Crystal & Space group & Functional & Result \\
\hline
cubic Fr$_{2}$TlScCl$_{6}$ & No. 225 & r2SCAN+SOC & unit cell volume 1365 Å³; number of formula units Z 4 \\
WC-type NbN & - & PBEsol & cell volume (2 atoms) 21.28 Å³ \\